First-principles data

Crystal	Space group	Theory	Result
CsF6NiPb	#149	r2SCAN+U	hull distance 128 meV/atom; density ρ 4.63 g/cc; formation energy per atom including spin-orbit coupling -2.371 eV per atom
ordered K1.5Na0.5MgSn	#6	r2SCAN meta-GGA	hull distance 38 meV/atom; E_coh per atom 1.91 eV per atom; density ρ 2.38 g/cc; formation energy per atom including spin-orbit coupling -0.220 eV per atom